First-principles data

Task: estimate the HSE06 result for Cs2CeCl6 [P-3m1, #164].
Answer: theoretical energy band gap 3.2 eV

Q: What does LDA give for K2PtBr4 [P4/mmm, #123] (+2% biaxial strain parallel to (001))?
A: The theoretical energy band gap is 1.3 eV.

Task: estimate the an optimally tuned hybrid with spin-orbit coupling result for anti-Ruddlesden-Popper Ca4Sb2O [I4/mmm, #139].
Answer: theoretical energy band gap 1.7 eV

Task: estimate the PBEsol result for WSi3C4 [P3m1, #156].
Answer: theoretical energy band gap 0.0 eV

Q: What does LDA give for Zn2NiO3 [P-3m1, #164] (using the Mn2NiO3 cell parameters)?
A: The theoretical energy band gap is 0.3 eV.

Task: estimate the HSE06@PBE result for SiSe2 [P3221, #154].
Answer: theoretical energy band gap 2.3 eV
As measured, SiSe2 (phase not stated) has a band gap of 2.4 eV.

Q: What does HSE06 give for Ca2CuCd2P3 [P63/mmc, #194]?
A: The theoretical energy band gap is 1.2 eV.

Task: estimate the GLLB-SC result for Na2SrSnO4 [P-6m2] (+0.8% uniaxial strain along [0001]).
Answer: theoretical energy band gap 1.8 eV